crystal	space group	functional	remark	result
Ag₂MoO₄	#227	DFT-r2SCAN	-	cell volume V (56 atoms) 803.9 Å³
ordered Rb₀.₅Li₀.₅Br	#71	DFT-r2SCAN	-	unit cell volume (16 atoms) 506.4 Å³
wurtzite AlAs	P63mc	DFT-r2SCAN	-	unit cell volume 91.55 Å³; number of atoms in the cell 4
Si2P6O3F2	P2	r2SCAN+rVV10	-	unit cell volume (Z = 4) 1058 Å³; volume per atom 20.34 Å³
MnFe₆	#12	MEAM (force field)	-	unit cell volume 165.4 Å³; number of atoms in the cell 14
NbRu₂Al	#225	DFT-PBE	-	volume of the unit cell (Z = 4) 236.4 Å³
WB₆O₁₂	#148	DFT-r2SCAN	-	unit cell volume (hexagonal axes, Z = 3) 605.9 Å³
CuFeSe2	P-42m	DFT-PBEsol	-	unit cell volume (Z = 2) 157.7 Å³
Ba₃Au	#148	DFT-r2SCAN	-	cell volume V (hexagonal axes, Z = 6) 1330 Å³
Li2ZnF4	R-3	DFT-r2SCAN	-	cell volume (hexagonal axes) 1617 Å³; number of atoms in the cell 126
Sc₅Al₃Ir₄Co₂Ni₂	#6	SevenNet-0 (machine-learned potential)	-	unit cell volume 240.2 Å³; number of atoms in the cell 16; volume per atom 15.01 Å³
ordered Mg₀.₅Zn₀.₅O	#156	revPBE	-	unit cell volume 50.83 Å³; number of atoms in the cell 4; volume per atom 12.71 Å³
moschelite (HgI)	#139	r2SCAN+D4	-	cell volume 290.3 Å³; number of atoms in the cell 8
La₅SbBi₄	#87	vdW-DF3-opt1	-	volume of the conventional unit cell 703.5 Å³; number of formula units Z 2
SrNi₂P₂	#139	SevenNet-l3i5 (machine-learned potential)	-	unit cell volume (Z = 2) 168.7 Å³
I₂O₅	#60	r2SCAN+D4	-	unit cell volume 425.3 Å³; number of formula units Z 4
TiAlN₂	#156	DFT-PBEsol	-	unit cell volume (Z = 1) 45.07 Å³; volume per atom 11.27 Å³
Mn4CoGe	Cmmm	DFT-HSE06	doubtful	unit cell volume (Z = 2) 188.9 Å³
Lu₂Zr₂O₇ pyrochlore	-	SevenNet-l3i5 (machine-learned potential)	-	unit-cell volume (88 atoms) 1145 Å³
MgZr₃Ti₂	#123	EAM (force field)	-	unit cell volume (6 atoms) 125.1 Å³
Y2SiC2N6	C2/m	vdW-DF-C09	-	unit cell volume 284.8 Å³; number of formula units Z 2
MgCd₂Cu₃O₆	#156	DFT-PBE	-	cell volume V 157.6 Å³; number of atoms in the cell 12; volume per atom 13.13 Å³
K₂TaNbO₆	#25	PET-OMAD-S (machine-learned potential)	-	conventional cell volume 127.2 Å³; number of atoms in the cell 10; volume per atom 12.72 Å³
NdAlO₃ perovskite	#167	revPBE	-	volume of the conventional unit cell (hexagonal axes, 30 atoms) 332.7 Å³
rhombohedral perovskite KNbO₃	-	DFT-HSE06	-	conventional cell volume (hexagonal axes, 15 atoms) 193.9 Å³
LaRh₂Si₂	#69	PBEsol+U	-	volume of the conventional unit cell 342.6 Å³; number of formula units Z 4
BaCdC₈	#47	DFT-r2SCAN	-	unit cell volume 125.6 Å³; number of formula units Z 1; volume per atom 12.56 Å³
Gd2W2O9	Cmcm	DFT-r2SCAN	-	unit-cell volume (104 atoms) 1306 Å³
Au2B	P63/mmc	SevenNet-0 (machine-learned potential)	doubtful: it relaxed to a cell whose proportions differ from the given one's by over 8%	unit cell volume (6 atoms) 92.59 Å³
NaInPCl	P-6m2	SevenNet-0 (machine-learned potential)	-	conventional cell volume 128.3 Å³; number of atoms in the cell 4
Ba₂SeF₂	#139	DFT-PBEsol	-	unit cell volume 235.0 Å³; number of atoms in the cell 10
MgCdZnTe3	Imm2	DFT-r2SCAN	-	unit cell volume 389.6 Å³; number of atoms in the cell 12